Within PBEsol, Sb2O2Se (No. 71) is found to have a density of states within about 0.2 eV of the Fermi level of 0.079 states/eV per atom.
Within HSE06 with spin–orbit coupling, electrons in the conduction band of AuLaBaSeS2 (No. 63) is found to have a Seebeck coefficient at 600 K (doping 1e+18 per cm³) of -614 μV/K, a Seebeck coefficient at 600 K (doping 1e+19 per cm³) of -417 μV/K, a Seebeck coefficient at 600 K (doping 1e+20 per cm³) of -225 μV/K and a Seebeck coefficient at 600 K (doping 1e+21 per cm³) of -79 μV/K.
Within r2SCAN+U, SnFeMgF6 (No. 5) is found to have a site moments (Fe) of 3.42 μB.
Within r2SCAN+U, V4HO8P (No. 85) is found to have an energy of formation of -2.21 eV/atom.
MnCdH2F8 (No. 12) was studied in r2SCAN+U+rVV10, where its nearest neighbours (H–F) equals 0.99 Å, its nearest neighbours (Mn–F) equals 1.80 Å and its nearest neighbours (Cd–F) equals 2.23 Å.
Within r2SCAN+U, V2TiO6 (No. 13) (remark: the magnetic order is undecided) is found to have a largest atomic moment of 0.83 μB, a magnetisation of 0.22 T and a lead of parallel spins over the best other order of 0.0 meV per magnetic atom.
Zr2MgN3 (No. 62) was studied in r2SCAN, where its interband ε2 (0.5 eV) equals 15, its interband ε2 (0.75 eV) equals 10, its interband ε2 (1 eV) equals 9.4, its interband ε2 (1.25 eV) equals 5.4, its interband ε2 (1.5 eV) equals 3.2 and its interband ε2 (2 eV) equals 1.7.
Within r2SCAN+SOC, Al2Ga2N3P (No. 156) is found to have a density of states within about 0.2 eV of the Fermi level of 0.037 states/eV per atom.
Within r2SCAN, SnMgCs2 (No. 63) is found to have a shear modulus of 5.1 GPa, a Young's modulus of 13.3 GPa, a Poisson ratio of 0.31, a density of 3.53 g/cm³, a hydrostatic bulk modulus of 11.5 GPa and a universal anisotropy index of 2.3.
Electrons in the conduction band of ScK3Si2O7 (No. 194) was studied in r2SCAN with spin–orbit coupling, where its Seebeck coefficient at 900 K (doping 1e+18 per cm³) equals -577 μV/K, its Seebeck coefficient at 900 K (doping 1e+19 per cm³) equals -380 μV/K, its Seebeck coefficient at 900 K (doping 1e+20 per cm³) equals -191 μV/K and its Seebeck coefficient at 900 K (doping 1e+21 per cm³) equals -53 μV/K.
Within HSE06, A15 IrNb3 (under biaxial strain of +1% in the (001) plane) is found to have a lowest optical phonon at the zone centre (negative if imaginary) of 118.5 cm⁻¹.
IrCrHgO6 (No. 5) was studied in r2SCAN, where its net moment equals 0.00 μB/atom.